Computed values

| Crystal | Space group | Method | Remark | Magnetic moment per formula unit [μB] |
|---|---|---|---|---|
| FePtPd | P3m1 | revPBE | not the ground state | 3.71 |
| CeNiZn4 | P-6m2 | DFT-r2SCAN | - | 0.00 |
| CrFe3 | Pm-3n | DFT-HSE06 | doubtful | 5.68 |
| CaCu6O8 | Pm-3 | DFT-r2SCAN | the magnetic order is undecided | 0.00 |